Simulation summary

Compound; Symmetry; Theory; Remark; Result
ordered Ta0.25Nb0.75N; R-3m; DFT (PBE); -; "conventional cell volume (hexagonal axes) 259.1 Å³; number of atoms in the cell 24"
rubidium sodium selenide (Rb5NaSe3); P-62m; vdW-DF-cx; -; "conventional cell volume 346.9 Å³; number of formula units Z 1"
CuYSn; P63mc; PET-OMAD-S (machine-learned potential); -; "conventional cell volume 124.7 Å³; number of formula units Z 2"
thallium tantalum sulfide (TlTaS3); Pnma; r2SCAN+rVV10; -; conventional cell volume (Z = 4) 459.6 Å³
Co3NiSe2S6; C2/m; rVV10; -; "conventional cell volume 399.9 Å³; number of formula units Z 2"
Rh-Cu compound RhCu; P-6m2; DFT (PBEsol); -; "conventional cell volume (Z = 1) 25.43 Å³; volume per atom 12.72 Å³"
nickel cobalt gold selenide (Ni2CoAuSe8); C2/m; r2SCAN meta-GGA; -; conventional cell volume (Z = 2) 469.0 Å³
tantalum titanium carbide (TaTiC2); R3m; r2SCAN meta-GGA; -; conventional cell volume (hexagonal axes, Z = 3) 162.5 Å³
lutetium copper oxide (LuCuO3); P-1; r2SCAN+U; -; conventional cell volume (10 atoms) 118.5 Å³
La-Lu-Sc-Cu compound LaLuScCu3; I4/mmm; r2SCAN meta-GGA; -; "conventional cell volume 475.2 Å³; number of formula units Z 4; volume per atom 19.80 Å³"
ScPd6Ga; Cmmm; r2SCAN meta-GGA; -; conventional cell volume (16 atoms) 243.2 Å³
chalcopyrite CuGaS2; I-42d; PBE+D3; -; "conventional cell volume 295.4 Å³; number of formula units Z 4; volume per atom 18.46 Å³"
Ba3O2(O2); C2/m; r2SCAN meta-GGA; -; "conventional cell volume (14 atoms) 270.6 Å³; volume per atom 19.33 Å³"
ScAu2Al; Fm-3m; r2SCAN meta-GGA; -; "conventional cell volume 281.0 Å³; number of atoms in the cell 16"
ordered Mg0.25Hg0.5Cd0.25Te; I-4; r2SCAN+rVV10; -; "conventional cell volume 549.4 Å³; number of atoms in the cell 16"
Cd4SnSeTe4; P4mm; rev-vdW-DF2; doubtful: the cell's symmetry or starting geometry may have kept it from a lower structure; conventional cell volume (10 atoms) 261.9 Å³
magnesium telluride (MgTe); Fm-3m; DFT (PBEsol); -; "conventional cell volume 205.8 Å³; number of atoms in the cell 8"
Mn3B4; Immm; MACE-MPA-0 (a learned potential that was trained on PBE), at its own relaxed structure and not DFT's; -; "conventional cell volume (Z = 2) 105.6 Å³; volume per atom 7.540 Å³"
Ni-Cu compound NiCu3; Pm-3m; EAM (force field); -; conventional cell volume (Z = 1) 46.44 Å³
Rh-Ni-Al compound RhNi3Al4; P4/mmm; SevenNet-0 (machine-learned potential); -; "conventional cell volume 99.97 Å³; number of formula units Z 1"
Sr20Ta8O39; P1; r2SCAN meta-GGA; -; "conventional cell volume 1005 Å³; number of atoms in the cell 67; volume per atom 15.00 Å³"
CeHf7O16; P1; r2SCAN meta-GGA; -; "conventional cell volume 275.3 Å³; number of atoms in the cell 24; volume per atom 11.47 Å³"
monoclinic ZrO2; -; rigid-ion Morse (force field); -; conventional cell volume (12 atoms) 141.6 Å³
hexagonal antiperovskite Cs3AuO; -; DFT (PBE); -; "conventional cell volume (10 atoms) 408.9 Å³; volume per atom 40.89 Å³"